Calculated properties

| crystal | symmetry | functional | result |
|---|---|---|---|
| Hf₆CuAuAl₄ | I4/mmm | PBEsol | volume of the conventional unit cell (Z = 2) 430.9 Å³ |
| Sn4PbSe5 | I4/m | MACE-MPA-0 (machine-learned potential) | volume of the conventional unit cell 563.2 Å³; number of atoms in the cell 20 |
| SnWO₅ | I4mm | PBEsol | volume of the conventional unit cell 261.7 Å³; number of atoms in the cell 14 |
| Cs₂PtC₂ | P3̄m1 | PBEsol | volume of the conventional unit cell (Z = 1) 141.1 Å³ |
| ZnHgTe2 | P-4m2 | PBEsol | volume of the conventional unit cell 124.7 Å³; number of formula units Z 1 |
| scheelite strontium tungstate | I4₁/a | AM05 | volume of the conventional unit cell 353.0 Å³; number of formula units Z 4 |
| Ni2AuAl3 | P4/mmm | r2SCAN | volume of the conventional unit cell 78.96 Å³; number of atoms in the cell 6 |
| MgPbSSe | P6̄m2 | r2SCAN | volume of the conventional unit cell (Z = 2) 188.5 Å³ |